Simulation summary

## MoNiSn (P63/mmc)
DFT-r2SCAN results
cell volume (Z = 2): 92.18 Å³
volume per atom: 15.36 Å³

## orthorhombic AlPd2Zr (Immm, No. 71)
EAM (force field) results
remark: doubtful
unit-cell volume: 143.2 Å³
number of formula units Z: 2
volume per atom: 17.90 Å³

## trigonal Fe2Ga3 (P-3m1, No. 164)
DFT-r2SCAN results
unit-cell volume: 73.88 Å³
number of formula units Z: 1
volume per atom: 14.78 Å³

## Ti2V3Fe (R-3m)
DFT (LDA) results
conventional cell volume (hexagonal axes): 239.4 Å³
number of atoms in the cell: 18

## monoclinic Cl9Nb3Rb2 (C2/m, No. 12)
r2SCAN+rVV10 results
volume of the conventional unit cell (56 atoms): 1462 Å³

## tetragonal AlBi2LaO6 (P4/mmm, No. 123)
DFT-PBEsol results
unit cell volume: 142.4 Å³
number of formula units Z: 1

## triclinic C10InN20Zn9 (P1, No. 1)
DFT-r2SCAN results
unit cell volume: 1069 Å³
number of atoms in the cell: 80

## triclinic Cd3Hg5O8 (P1, No. 1)
r2SCAN+D3(BJ) results
unit cell volume: 233.8 Å³
number of atoms in the cell: 16

## hexagonal Al6Cu4Sr (P-6m2, No. 187)
DFT-r2SCAN results
cell volume (Z = 1): 175.7 Å³

## triclinic C4H6N4O3S2 (P-1, No. 2)
SevenNet-l3i5+D3(BJ) (machine-learned potential) results
unit-cell volume (Z = 2): 405.7 Å³

## tetragonal GeHgNa2Se4 (I-42m, No. 121)
DFT-r2SCAN results
unit cell volume (Z = 2): 394.6 Å³
volume per atom: 24.66 Å³

## monoclinic OZr (C2/m, No. 12)
DFT-r2SCAN results
cell volume V: 273.2 Å³
number of atoms in the cell: 20

## tetragonal CuSe (P4/nmm, No. 129)
PBE+D3(BJ) results
unit cell volume (4 atoms): 72.05 Å³
volume per atom: 18.01 Å³

## monoclinic As3Be2PPb2 (C2, No. 5)
DFT-HSE06 results
volume of the unit cell (16 atoms): 359.6 Å³
volume per atom: 22.48 Å³

## hexagonal Ag4BaHf (P6/mmm, No. 191)
DFT-r2SCAN results
volume of the unit cell (Z = 1): 146.3 Å³
volume per atom: 24.39 Å³

## Pd3PtS4 (Fmmm)
DFT-r2SCAN results
unit-cell volume (Z = 4): 601.6 Å³
volume per atom: 18.80 Å³